DFT results

[DFT-r2SCAN] Ca8SnGeP2 in I4/mmm, at 2 GPa: min. optical phonon freq. at Γ (imag. as negative) = 79.23 cm⁻¹
[DFT-PBEsol] rhombohedral InGa4P4Sb in #160, shear strain of +4.5% between the [11-20] and [1-100] directions: min. optical phonon freq. at Γ (imag. as negative) = 36.02 cm⁻¹
[DFT-r2SCAN] orthorhombic In2Ga3BAs6 in #25: min. optical phonon freq. at Γ (imag. as negative) = 41.11 cm⁻¹
[DFT-PBEsol] orthorhombic MoPt3 in #59, (100) plane strained biaxially by +1.6%, remaining dimensions unchanged: min. optical phonon freq. at Γ (imag. as negative) = 82.84 cm⁻¹
[PET-OMat-S+D3(BJ) (machine-learned potential)] orthorhombic InSbS3 in #36: min. optical phonon freq. at Γ (imag. as negative) = 34.80 cm⁻¹
[DFT-PBEsol] BaAgSi2P3 in P21/m: min. optical phonon freq. at Γ (imag. as negative) = 42.81 cm⁻¹, mean electronic dielectric constant ε∞ = 11.24, direction-averaged n(0) = 3.353
[PET-MAD-S 1.6 (machine-learned potential)] Ti2Mg in Cmcm: min. optical phonon freq. at Γ (imag. as negative) = 84.45 cm⁻¹
[DFT-PBEsol] rhombohedral In5Al2As4P3 in #160, shear strain of +4.5% between the [1-100] and [0001] directions: min. optical phonon freq. at Γ (imag. as negative) = 26.63 cm⁻¹
[DFT-PBEsol] tetragonal Mg4RhAg in #123, under 4.5 GPa pressure: min. optical phonon freq. at Γ (imag. as negative) = 76.74 cm⁻¹
[GFN1-xTB (tight binding)] tetragonal Cu2ZnBr4 in #111: min. optical phonon freq. at Γ (imag. as negative) = 57.66 cm⁻¹
[BEEF-vdW] CuIn2AsSe2 in I-4m2, +1.5% biaxial strain in the (001) plane: min. optical phonon freq. at Γ (imag. as negative) = 38.37 cm⁻¹
[DFT-r2SCAN] tetragonal HgInAlTe4 in #82: min. optical phonon freq. at Γ (imag. as negative) = 39.77 cm⁻¹
[MACE-MPA-0 (machine-learned potential)] rhombohedral Hf2InN in #160: min. optical phonon freq. at Γ (imag. as negative) = 72.37 cm⁻¹
[PET-OMAD-S (machine-learned potential)] rhombohedral ordered Si0.5Ge0.125Sn0.375 in #160: min. optical phonon freq. at Γ (imag. as negative) = 26.04 cm⁻¹
[PET-OMat-S (machine-learned potential)] rock-salt indium phosphide in #225, uniaxial [111] strain of -1.5%: min. optical phonon freq. at Γ (imag. as negative) = 135.5 cm⁻¹
[PET-OMat-S (machine-learned potential)] Pd3Ag6Sn2Bi in P3m1: min. optical phonon freq. at Γ (imag. as negative) = 19.34 cm⁻¹
[DFT-PBEsol] tetragonal ordered Cd1.5Zn0.5In in #123: min. optical phonon freq. at Γ (imag. as negative) = 10.49 cm⁻¹
[DFT-PBEsol] LiNbO3-type magnesium titanate in #161, (10-10)-plane biaxial strain: +2%: min. optical phonon freq. at Γ (imag. as negative) = 229.5 cm⁻¹, mean electronic dielectric constant ε∞ = 5.061, direction-averaged n(0) = 2.250; vs experiment: unstrained MgTiO3 (geikielite (hexagonal), R-3): refractive index = 2.19 (mean index)
[MACE-MPA-0 (machine-learned potential)] cubic Li3Cu in #225: min. optical phonon freq. at Γ (imag. as negative) = 157.0 cm⁻¹
[SevenNet-0 (machine-learned potential)] monoclinic Mo8Al in #12: min. optical phonon freq. at Γ (imag. as negative) = 63.79 cm⁻¹
[rVV10] trigonal In2GaTeSe2 in #156, uniaxial [11-20] strain of +0.8%: min. optical phonon freq. at Γ (imag. as negative) = 14.19 cm⁻¹
[DFT-PBEsol] cubic Hf3PbO8 in #215: min. optical phonon freq. at Γ (imag. as negative) = 10.30 cm⁻¹, mean electronic dielectric constant ε∞ = 5.879, direction-averaged n(0) = 2.425, birefringence (ne − no) = 0.000
[DFT-PBEsol] IrNiSn4 in P4/mmm: min. optical phonon freq. at Γ (imag. as negative) = 81.64 cm⁻¹
[CHGNet 0.3.0 (machine-learned potential)] D019 WCo3: min. optical phonon freq. at Γ (imag. as negative) = 84.85 cm⁻¹
[DFT-PBEsol] monoclinic Sn2HfGeAs4 in #8: min. optical phonon freq. at Γ (imag. as negative) = -50.91 cm⁻¹
[MACE-MPA-0 (machine-learned potential)] Yb4P2O in I4/mmm: min. optical phonon freq. at Γ (imag. as negative) = 53.86 cm⁻¹
[DFT-HSE06] rhombohedral ScGa2Al2N5 in #160: min. optical phonon freq. at Γ (imag. as negative) = 67.17 cm⁻¹
[MACE-MPA-0 (machine-learned potential)] cubic ZrRuNiMg in #216: min. optical phonon freq. at Γ (imag. as negative) = 170.6 cm⁻¹
[DFT-HSE06] Mn2OsSi in F-43m (remark: not the ground state): min. optical phonon freq. at Γ (imag. as negative) = 156.9 cm⁻¹
[DFT-PBEsol] orthorhombic In2NP in #31: min. optical phonon freq. at Γ (imag. as negative) = 44.69 cm⁻¹
[MACE-MPA-0 (machine-learned potential)] orthorhombic BaIn2 in #74, (001)-plane biaxial strain: +1.5%: min. optical phonon freq. at Γ (imag. as negative) = 50.24 cm⁻¹
[DFT-PBEsol] Mg2AuGaSe4 in I-42m, at 8 GPa: min. optical phonon freq. at Γ (imag. as negative) = -40.69 cm⁻¹